We ran r²SCAN+rVV10 on AlGeTe (space group R-3m, no. 166) (T/K = 300) and found that its frequency below which heat is carried (50%) is 53 cm-1 and its frequency below which heat is carried (90%) is 97 cm-1.
We ran r²SCAN+rVV10 on aluminum monoselenide (space group P63/mmc, no. 194) (T/K = 300) and found that its frequency below which heat is carried (50%) is 69 cm-1 and its frequency below which heat is carried (90%) is 113 cm-1.
When Lu15ScO24 (space group C2, no. 5) (T/K = 600) is calculated with DFT (r2SCAN), the frequency below which heat is carried (50%) is 49 cm-1 and the frequency below which heat is carried (90%) is 95 cm-1.
When LiNbO3-type PbZnO3 (T/K = 600) is calculated with DFT (r2SCAN), the frequency below which heat is carried (50%) is 48 cm-1 and the frequency below which heat is carried (90%) is 183 cm-1.
When Ca2PtN2 (space group I4/mmm, no. 139) (T/K = 600) is calculated with DFT (r2SCAN), the frequency below which heat is carried (50%) is 61 cm-1 and the frequency below which heat is carried (90%) is 198 cm-1.
When Co4SnSe8 (space group F-43m, no. 216) (T/K = 300) is calculated with DFT (r2SCAN), the frequency below which heat is carried (50%) is 45 cm-1 and the frequency below which heat is carried (90%) is 78 cm-1.
When CrGeWO6 (space group P42nm, no. 102) (T/K = 600) is calculated with r²SCAN+U, the frequency below which heat is carried (50%) is 80 cm-1 and the frequency below which heat is carried (90%) is 230 cm-1.
When Ni3CoF8 (space group C222) (at 300 K) is calculated with r²SCAN+U, the frequency below which heat is carried (50%) is 61 cm-1 and the frequency below which heat is carried (90%) is 166 cm-1.
When AuSbO3 (space group C2/m) (at 300 K) is calculated with DFT (r2SCAN), the frequency below which heat is carried (50%) is 53 cm-1 and the frequency below which heat is carried (90%) is 173 cm-1.
When manganese dioxide (space group P42/m, no. 84) (T/K = 300) is calculated with r²SCAN+U, the frequency below which heat is carried (50%) is 100 cm-1 and the frequency below which heat is carried (90%) is 269 cm-1.
When YMgScS4 (space group Imma) (at 600 K) is calculated with DFT (r2SCAN), the frequency below which heat is carried (50%) is 48 cm-1 and the frequency below which heat is carried (90%) is 146 cm-1.
When tristrontium dibismuthide (space group R-3, no. 148) (T/K = 300) is calculated with r²SCAN+rVV10, the frequency below which heat is carried (50%) is 25 cm-1 and the frequency below which heat is carried (90%) is 68 cm-1.
When baddeleyite-type scandium oxyfluoride (T/K = 600) is calculated with DFT (r2SCAN), the frequency below which heat is carried (50%) is 131 cm-1 and the frequency below which heat is carried (90%) is 460 cm-1.
We ran r²SCAN+U on rhodonite (manganese metasilicate) (space group P-1, no. 2) (T/K = 600) and found that its frequency below which heat is carried (50%) is 58 cm-1 and its frequency below which heat is carried (90%) is 478 cm-1.
When lithium cobalt phosphate (space group C2/c, no. 15) (T/K = 300) is calculated with r²SCAN+U, the frequency below which heat is carried (50%) is 91 cm-1 and the frequency below which heat is carried (90%) is 206 cm-1.
When Cd2OTe (space group I-42d, no. 122) (T/K = 300) is calculated with DFT (r2SCAN), the frequency below which heat is carried (50%) is 26 cm-1 and the frequency below which heat is carried (90%) is 82 cm-1.
When MgSb2S4 (space group C2/m, no. 12) (T/K = 600) is calculated with r²SCAN+rVV10, the frequency below which heat is carried (50%) is 42 cm-1 and the frequency below which heat is carried (90%) is 147 cm-1.
We ran DFT (r2SCAN) on Nd3CuGeS7 (space group P63, no. 173) (T/K = 300) and found that its frequency below which heat is carried (50%) is 39 cm-1 and its frequency below which heat is carried (90%) is 75 cm-1.
We ran r²SCAN+rVV10 on Cd4TeSe3 (space group P-43m, no. 215) (T/K = 300) and found that its frequency below which heat is carried (50%) is 24 cm-1 and its frequency below which heat is carried (90%) is 70 cm-1.
We ran r²SCAN+U on InCrF6 (space group R-3) (at 600 K) and found that its frequency below which heat is carried (50%) is 55 cm-1 and its frequency below which heat is carried (90%) is 167 cm-1.
We ran r²SCAN+rVV10 on orthorhombic copper germanate (T/K = 300) and found that its frequency below which heat is carried (50%) is 103 cm-1 and its frequency below which heat is carried (90%) is 244 cm-1.
When GeSi (space group P-6m2, no. 187) (T/K = 300) is calculated with DFT (r2SCAN), the frequency below which heat is carried (50%) is 63 cm-1 and the frequency below which heat is carried (90%) is 131 cm-1.
We ran DFT (r2SCAN) on Cu2Mg7O9 (space group P-1, no. 2) (T/K = 300) and found that its frequency below which heat is carried (50%) is 99 cm-1 and its frequency below which heat is carried (90%) is 326 cm-1.
When CrB-type manganese monoboride (T/K = 600) is calculated with DFT (r2SCAN), the frequency below which heat is carried (50%) is 163 cm-1 and the frequency below which heat is carried (90%) is 244 cm-1.